First-principles data

When Zn3CoO4 (Pmc21) is calculated with r2SCAN+U, the energy lowering from the most stable collinear to a spiral spin structure is 0.0 meV per magnetic atom, the fraction of the spin-twist energy cost canceled by competing exchange interactions is 10 %, the deviation from collinearity of the nearest mutually rotated spins in the spin spiral is 0.00 degrees and the turn angle per unit length of the magnetic spiral is 0 ° per nm.

When Gd2 Ni2 O5 (P4/mmm) is calculated with r2SCAN+U, the energy lowering from the most stable collinear to a spiral spin structure is 0.0 meV per magnetic atom, the fraction of the spin-twist energy cost canceled by competing exchange interactions is 10 %, the deviation from collinearity of the nearest mutually rotated spins in the spin spiral is 0.00 degrees and the turn angle per unit length of the magnetic spiral is 0 ° per nm.